First-principles data

Compound; Symmetry; System; lab value; Method; Result
cubic ordered Al0.25In0.75P; P-43m; -; -; PET-OMAD-S (machine-learned potential); "mean lattice thermal conductivity at 300 K 31.00 W/(m K); mean lattice thermal conductivity at 300 K with a single isotope of each element 31.19 W/(m K)"
anatase-type tin dioxide; -; -; SnO2 (P42/mnm): bulk modulus 203 GPa (polycrystal, 293 K, adiabatic); PBEsol; bulk modulus 153 GPa
alpha-bismuth trifluoride; -; -; -; r2SCAN, averaged at 300 K; mean hole mass 2.07 mₑ
zinc-blende BP; F-43m; +2.25% shear strain between [110] and [001]; unstrained BP (F-43m): bulk modulus 173 GPa; PBEsol; bulk modulus 169 GPa
tetragonal HgBeGeSe4; I-4; -; -; r2SCAN; "electronic permittivity, as AMSET was given it 8.2; holes' deformation potential 2.1 eV; peak figure of merit with holes at 300 K for an assumed lattice 0.13; mobility of holes at 300 K by AMSET along the second-best axis 63 cm²/(V s); share of polar phonons in the pure crystal's scattering of holes at 300 K 96 %; conductivity with 10¹⁹ holes per cm³ at 300 K by AMSET 125 S/cm"
Os3Ga2Ge3; P-4n2; -; -; r2SCAN; "density 12.79 g/cm³; energy above competing phases 28 meV/atom; cohesive energy 5.31 eV/atom"
triclinic NaMo2O4; P-1; -; -; r2SCAN+rVV10; volume 12.0 Å³/atom
trigonal ScAl2N3; P3m1; ε_[0001] = +2%, uniaxial; -; PBE+D2; mean electron effective mass 1.28 m_e
hexagonal CeMgPt; P-62m; -; -; PBE; "largest atomic moment 0.62 μB; magnetisation 0.13 T; size of the spin polarisation at Fermi level 40 %; lead of parallel spins over the best other order 5 meV per magnetic atom"
rhombohedral Y3Co7Ni2; R3m; -; -; r2SCAN; theoretical band gap 0.00 eV
hexagonal NbPt; P63/mmc; -; -; r2SCAN; "density of states within about 0.2 eV of the Fermi level 0.909 states/eV per atom; mean Fermi velocity 3.826 10⁵ m/s; Drude plasma energy (mean over directions) 4.752 eV; Drude plasma energy (in the basal plane) 4.758 eV; Drude plasma energy (along c) 4.742 eV; resistivity times mean free path, ρλ (mean over directions) 9.431 10⁻¹⁶ Ω m²"
ReCoIr4; Amm2; -; -; r2SCAN; "density 20.39 g/cm³; cohesive energy 6.86 eV/atom; states at Fermi level 0.78 per eV per atom"
rhombohedral BiSbSe3; R3m; isolated sheet, 2L; -; PBE+D3(BJ); cleavage energy 0.41 J/m2
orthorhombic GdNbN2S; Cmcm; -; -; PBE; "density 6.64 g/cm³; energy above competing phases 52 meV/atom; cohesive energy 6.22 eV/atom; states at Fermi level 0.13 per eV per atom"
monoclinic K2Hf3Se6; C2/m; -; -; r2SCAN+rVV10; "density 6.22 g/cm³; cohesive energy 5.02 eV/atom; states at Fermi level 0.34 per eV per atom"
hexagonal NbCrSi; P-62m; -; density 6.6 g/cm³ (Fe2P type, direct density measurement); r2SCAN; "density 6.53 g/cm³; cohesive energy 5.33 eV/atom; states at Fermi level 0.48 per eV per atom"
tetragonal RbF2; I4/mmm; -; -; HSE06; theoretical band gap 3.98 eV
tetragonal Mn4As3; I-4m2; -; -; r2SCAN; "density 5.94 g/cm³; energy above competing phases 52 meV/atom; cohesive energy 3.46 eV/atom; states at Fermi level 0.33 per eV per atom"
hexagonal KPd3In2; P6/mmm; -; -; PBEsol; volume 20.8 Å³/atom
CuTlF4; R-3m; -; -; SevenNet-l3i5 (machine-learned potential); bulk modulus 65 GPa
tetragonal lanthanum aluminum germanide (LaAlGe); I41md; (001) in-plane biaxial strain of +3.6%; -; PBEsol; strain normal to the (001) plane -2.085 %
LaGdGe2Sn2; I-4m2; 1 + 1 superlattice; -; PBE; largest spin moment on one atom 6.985 μB
cubic ScHf3CN3; Pm-3m; -; -; PBEsol; "logarithmic mean energy of the phonons that couple 36.2 meV; London penetration depth without defects 37 nm; coherence length without defects 1342 nm; product of λ and the phonons' mean square energy 956 meV²"
Ca6Pt3Ge; P63mc; -; -; PBE; formation energy -0.72 eV/atom